DFT results

Compound & Space group & Method & Remark & Net moment per formula unit [μB] \\
\hline
Fe2VCSn & #123 & rMGGAC & not the ground state & 5.02 \\
Sn24K5Cs19 & #216 & r²SCAN & - & 0.00 \\
W2HgTe4 & #6 & vdW-DF3-opt2 & - & 0.00 \\
InMg2LiTe4 & #121 & r2SCAN+rVV10 & - & 0.00 \\
Sn2CaSb2 & #166 & r2SCAN+rVV10 & - & 0.00 \\
Ru2LaKO6 & #123 & PBEsol & another spin order may be lower & 0.90 \\
In3Te2Se & #139 & r2SCAN+rVV10 & - & 0.00 \\
NiMnSi & #216 & r²SCAN & - & 3.2 \\
MoReSe4 & P-6m2 & LDA & - & 0.02 \\
Ti2OF5 & #139 & r²SCAN & - & 1.00 \\
VTi4Th2Sr2RbO16 & #14 & r²SCAN & - & 0.00 \\
ThHoAsSe & #160 & r²SCAN & 4f moments left out & 0.00 \\
SiF2 & Cmcm & HSE06 & - & 0.00 \\
Ni6Pt4YLa & #71 & r2SCAN+rVV10 & another spin order may be lower & 3.84 \\
Hf8Ra3N12 & #150 & r²SCAN & - & 0.00 \\
MoSr3O6 & #148 & HSE06 & - & 0.00 \\